DFT results

When PtSc [P6₃/mmc, No. 194] is calculated with r²SCAN, the modulus of rigidity (G) is 39 GPa and the elastic modulus (E) is 107 GPa.